{"compound": "RhSn2", "space_group": "I4/mcm", "method": "r2SCAN", "volume of the unit cell (Z = 4) [Å³]": 237.0}
{"compound": "Zr3N2", "space_group": "Immm", "method": "r2SCAN", "unit cell volume [Å³]": 146.5, "number of atoms in the cell": 10}
{"compound": "V2Fe3Al", "space_group": "P4/mmm", "method": "r2SCAN", "cell volume V (6 atoms) [Å³]": 69.79}
{"compound": "SnSiS4", "space_group": "C2", "method": "LDA", "unit cell volume [Å³]": 600.9, "number of formula units Z": 4}
{"compound": "MnPtFe6", "space_group": "P-6m2", "method": "PBEsol", "remark": "doubtful", "unit cell volume (8 atoms) [Å³]": 85.97}
{"compound": "hcp Hf", "space_group": "P63/mmc", "method": "PET-MAD-S 1.6 (machine-learned potential)", "volume of the conventional unit cell (2 atoms) [Å³]": 45.03, "volume per atom [Å³]": 22.52}
{"compound": "Sr2FeSbO6", "space_group": "C2/m", "method": "r²SCAN+U", "unit cell volume (20 atoms) [Å³]": 249.4, "volume per atom [Å³]": 12.47}
{"compound": "Mg3Be2CdTe6", "space_group": "Cm", "method": "PBEsol", "conventional cell volume [Å³]": 702.4, "number of atoms in the cell": 24, "volume per atom [Å³]": 29.27}
{"compound": "ZnSO3·5H2O", "space_group": "P1", "method": "r²SCAN+rVV10", "unit cell volume [Å³]": 162.6, "number of atoms in the cell": 20}
{"compound": "SrRh2Al3", "space_group": "Cmcm", "method": "r2SCAN", "volume of the unit cell [Å³]": 453.8, "number of atoms in the cell": 24}
{"compound": "ZnAl2O4", "space_group": "R3m", "method": "HSE06", "unit cell volume (hexagonal axes) [Å³]": 1588, "number of atoms in the cell": 168}
{"compound": "WMo", "space_group": "Cmmm", "method": "PBE", "unit cell volume (4 atoms) [Å³]": 63.87, "volume per atom [Å³]": 15.97}